First-principles data

Q: What does r2SCAN with HSE06 band edges give for a Vac(Cu) center in Zr7Cu4S16 in R3m, #160 (Wyckoff site 3a, (x, y, z) = (0, 0, 0.12), atomic chemical potentials minimizing the defect formation energy) (remark: further charges may be stable)?
A: The formation energy with Fermi level in mid gap is 0.56 eV.

Task: estimate the r2SCAN+rVV10 with HSE06 band edges result for a Cr(Mo) center in α-molybdenum trioxide (in equilibrium with the host's decomposition products).
Answer: formation energy with Fermi level in mid gap 1.44 eV